r²SCAN+U predicts that Mn4OF6 in No. 137 has a dE_g/dP of 9.4 meV/GPa, a theoretical slope of Eg versus the natural logarithm of volume of -1.04 eV, a theoretical aV (lowest direct gap) of -1.04 eV, a d ln M/d ln V of 0.08 and a bulk modulus (K) of 110 GPa.